{"compound": "Pt₃Ti", "space_group": "I4/mmm, #139", "method": "MACE-MPA-0 (machine-learned potential)", "cell volume V (Z = 2) [Å³]": 123.3}
{"compound": "Cs₂SbBrCl₅", "space_group": "I4₁/amd, #141", "method": "HSEsol", "cell volume V [Å³]": 2316, "number of formula units Z": 8, "volume per atom [Å³]": 32.17}
{"compound": "Mn₄Ta₃Ti", "space_group": "P4/mmm, #123", "method": "r²SCAN", "cell volume V (Z = 1) [Å³]": 111.0}
{"compound": "Mg₃Se₂Te", "space_group": "P3m1, #156", "method": "PBEsol", "cell volume V (Z = 1) [Å³]": 170.5}
{"compound": "Ti2PSb", "space_group": "P63/mmc", "method": "PET-MAD-S 1.6 (machine-learned potential)", "cell volume V [Å³]": 143.5, "number of formula units Z": 2, "volume per atom [Å³]": 17.94}
{"compound": "Yb₆BaSi₇O₂₄", "space_group": "P2₁/m, #11", "method": "r²SCAN", "cell volume V [Å³]": 983.4, "number of atoms in the cell": 76}
{"compound": "Sn₂SSeTe₂", "space_group": "P3m1, #156", "method": "rev-vdW-DF2", "cell volume V [Å³]": 169.0, "number of formula units Z": 1, "volume per atom [Å³]": 28.16}
{"compound": "CsCl-type CuY", "method": "PET-MAD (a learned potential that was trained on r2SCAN), at its own relaxed structure and not DFT's", "cell volume V (2 atoms) [Å³]": 41.54}
{"compound": "GaAu₆Sr₂Si", "space_group": "R3̄m, #166", "method": "r²SCAN", "cell volume V (hexagonal axes, Z = 3) [Å³]": 683.1}
{"compound": "Sn₄Ti₆Zr", "space_group": "R3̄m, #166", "method": "r²SCAN", "cell volume V (hexagonal axes, 33 atoms) [Å³]": 643.5, "volume per atom [Å³]": 19.50}
{"compound": "Ga₂KF₆", "space_group": "F4̄3m, #216", "method": "r²SCAN", "cell volume V [Å³]": 514.4, "number of atoms in the cell": 36}
{"compound": "Zn₂Cd₄Te₅S", "space_group": "P1, #1", "method": "Stillinger-Weber (force field)", "cell volume V [Å³]": 363.5, "number of atoms in the cell": 12, "volume per atom [Å³]": 30.29}
{"compound": "C₉H₇IN₂O", "space_group": "P1̄, #2", "method": "r2SCAN+rVV10", "cell volume V (40 atoms) [Å³]": 456.4}
{"compound": "Sc₄HgAs₄S", "space_group": "R3m, #160", "method": "MACE-MPA-0 (machine-learned potential)", "cell volume V (hexagonal axes) [Å³]": 866.1, "number of atoms in the cell": 30, "volume per atom [Å³]": 28.87}
{"compound": "baddeleyite-type TiO₂", "space_group": "P2₁/c, #14", "method": "MACE-MPA-0 (machine-learned potential)", "cell volume V (12 atoms) [Å³]": 119.7}
{"compound": "CrMn2AsN", "space_group": "I-42m", "method": "r²SCAN", "cell volume V [Å³]": 266.6, "number of formula units Z": 4}